Calculated properties

Calculations on tetragonal SnAl$_4$Au$_3$Sr$_2$ (space group P$\bar{4}$m2, tetragonal) with DFT-r2SCAN yield a nearest neighbours (Au–Al) of 2.52 Å, a nearest neighbours (Al–Sn) of 2.75 Å and a nearest neighbours (Sr–Al) of 3.39 Å.

Calculations on the (1 0 1) facet of tetragonal Ga$_3$Nb (space group I4/mmm, tetragonal) (terminated by a half layer of Ga, with Ga and Nb beneath) with DFT-r2SCAN yield a surface energy of 1.5 J/m².

With HSE06 + spin-orbit coupling, we obtain for the junction between CdTe and Zn$_{0.3125}$Mg$_{0.6875}$Te, strained to CdTe (110) an electron barrier from the first layer into the second of 0.641 eV, a hole barrier from the first layer into the second of 0.367 eV, a theoretical first layer's gap of 1.27 eV and a theoretical second layer's gap of 2.27 eV.

With r²SCAN + spin-orbit coupling, we obtain for electrons in NbV3O10 (space group P-4m2) a highest power factor over relaxation time (300 K) of 14 ×10¹⁰ W/(m K² s), a highest power factor over relaxation time (600 K) of 25 ×10¹⁰ W/(m K² s) and a highest power factor over relaxation time (900 K) of 34 ×10¹⁰ W/(m K² s).

Calculations on monoclinic SnCd$_{31}$Se$_{24}$S$_8$ (space group Cm, monoclinic) with HSEsol yield a theoretical band gap with spin-orbit coupling of 0.92 eV, a density of 5.48 g/cm³ and an energy above competing phases of 18 meV/atom.

Calculations on Im-3m Nb(100) on R-3 CaPtF6(11-20) with r²SCAN+rVV10 yield a shortest distance across of 1.98 Å and an interface dipole of -2.84 eV.

With DFT-r2SCAN, we obtain for monoclinic Cu$_3$RbS$_2$ (space group C2/m, monoclinic) an electronic permittivity of 7.05, an ionic permittivity of 5.94, a refractive index of 2.66, a birefringence of 0.555, a reflectance below the gap of 0.205 and an electronic polarisability of 17.8 Å³ per formula unit.

Calculations on tetragonal SnNiCu$_2$ (space group P4/mmm, tetragonal) with DFT-r2SCAN yield a mean Bader charge (Cu) of -0.06 e, a mean Bader charge (Ni) of -0.22 e and a mean Bader charge (Sn) of 0.35 e.

With r²SCAN with HSE06 band edges, we obtain for BeCu on Si(001) (remark: this method failed its lab check) an electron barrier of 0.39 eV and a hole barrier of 0.73 eV.

With DFT-r2SCAN, we obtain for monoclinic ZrY$_5$N$_6$ (space group C2/m, monoclinic) an electrons per atom (filled shells, Y 4d) of 1.5, a band centre from the Fermi level (filled shells, Y 4d) of -3.60 eV, an electrons per atom (filled shells, Zr 4d) of 2.1, a band centre from the Fermi level (filled shells, Zr 4d) of -3.93 eV, an electrons per atom (filled shells, N 2p) of 4.2 and a band centre from the Fermi level (filled shells, N 2p) of -3.58 eV.

With DFT-r2SCAN, we obtain for SrMg3Al (space group P21/m) a field gradient Vzz (Sr) of 3.23 ×10²¹ V/m², a field gradient's asymmetry (Sr) of 0.04, a quadrupole coupling size (Sr) of 23.8 MHz, a highest NQR line (Sr) of 3.97 MHz, a field gradient Vzz (Al) of -0.85 ×10²¹ V/m² and a field gradient's asymmetry (Al) of 0.88.

Calculations on orthorhombic PdS2 (space group Pbca) (at 600 K) with r²SCAN+rVV10 yield a median free path (heat carriers) of 40 nm, a median speed (heat carriers) of 3.3 km/s and a median lifetime (heat carriers) of 12 ps.

Calculations on PrPmO2(O2) (space group Cm) with DFT-r2SCAN yield a volume of 15 Å³ per atom.

Calculations on monoclinic RhTl$_2$Cl$_2$Br$_4$ (space group C2/m, monoclinic) with DFT-PBEsol yield a formation energy of -0.7 eV per atom.

With rVV10, we obtain for monoclinic ScSb$_3$Se$_4$S$_2$ (space group Pm, monoclinic) a bulk modulus of 33 GPa.

Calculations on SrAgO2 (space group P4/mmm) with DFT-r2SCAN yield an absorption of a small sphere in water (400 to 700 nm) of 32 μm²/μm³ and an absorption of a small sphere in water (700 to 1350 nm) of 9.5 μm²/μm³.

Calculations on tetragonal Ag$_5$Ti$_2$ (space group I4/mmm, tetragonal) with DFT-r2SCAN yield a shear modulus of 38.8 GPa, a Young's modulus of 104 GPa, a Poisson ratio of 0.34, a density of 8.77 g/cm³, a hydrostatic bulk modulus of 110 GPa and a universal anisotropy index of 1.2.

Calculations on rhombohedral Cr$_8$ZnCu$_3$Se$_{16}$ (space group R3m, rhombohedral) with DFT-r2SCAN yield a states at the Fermi level per eV per atom of its element (Cu 3d) of 0.42, a states at the Fermi level per eV per atom of its element (Zn 3d) of 0.014, a states at the Fermi level per eV per atom of its element (Cr 3d) of 0.24 and a states at the Fermi level per eV per atom of its element (Se 4p) of 0.42.

Calculations on orthorhombic SnZn$_2$Co$_2$Ge (space group Amm2, orthorhombic) (superlattice, 1/1 stacking) with rMS-RPBEl yield a density of states within about 0.4 eV of the Fermi level of 0.585 states/eV per atom.

Calculations on orthorhombic PdIrCa (space group Imma, orthorhombic) (same cell size and shape as CaIrNi) with HISS (remark: doubtful: the k-mesh, or the interpolation on it, may be too coarse) yield a density of states within about 0.2 eV of the Fermi level of 0.327 states/eV per atom.

Calculations on tetragonal PdNi$_3$Ca$_2$Ge$_4$ (space group P$\bar{4}$m2, tetragonal) with DFT-r2SCAN (remark: metallic, and in good metals electrons carry most of the heat) yield a bulk over shear modulus of 2.67, a longitudinal sound speed of 4.92 km/s, a transverse sound speed of 2.46 km/s, a mean sound speed of 2.76 km/s, a Debye temperature of 321 K and a minimum lattice thermal conductivity of 0.84 W/(m K).

Calculations on AgInS$_2$(110) grown on Pb$_2$O$_3$(10$\bar{1}$) with r²SCAN+rVV10 with HSE06 band edges yield a valence offset (film less substrate) of 0.46 eV and a conduction offset (film less substrate) of -0.07 eV.

Calculations on triclinic PtTeBr$_2$ (space group P$\bar{1}$, triclinic) with r²SCAN+rVV10 yield a nearest neighbours (Pt–Br) of 2.56 Å, a nearest neighbours (Pt–Te) of 2.57 Å and a nearest neighbours (Te–Br) of 2.68 Å.

With DFT-r2SCAN, we obtain for tetragonal Mg$_2$Sr$_2$Ba (space group P4/mbm, tetragonal) a resistivity times mean free path along worst axis of 27.0 ×10⁻¹⁶ Ω m².